1. monoclinic ordered CuIn0.5Ga0.5Se1.5S0.5 (No. 8): r²SCAN (remark: doubtful: the gap is so narrow that the bands may be inverted) effective mass of electrons 0.06 m0